α-SnSe (Pnma), +3.6% shear strain between [100] and [010] by DD-RSH-CAM -> theoretical bandgap 1.0 eV; vs measured: unstrained SnSe (Pnma): band gap = 0.9 eV (approximate)
monoclinic C₁₅H₁₅NO (No. 4) by HSE06 -> theoretical bandgap 5.3 eV
monoclinic HfCe₂Sr₃As₆ (No. 12) by HSE06 -> theoretical bandgap 0.7 eV
monoclinic Pa₃Cs₄Ge₄O₁₇ (No. 12) by HSE06 -> theoretical bandgap 0.2 eV